| formula | symmetry | method | permittivity at 633 nm (ε1) | permittivity at 633 nm (ε2) |
|---|---|---|---|---|
| Mg3Rh2Ag | Cmmm, orthorhombic | r2SCAN | -7.9 | 16 |